LiZnCl3 (Cmc21), sheet, 1 layer; rVV10; theoretical smallest valence-to-conduction band gap at the same k-point 4.373 eV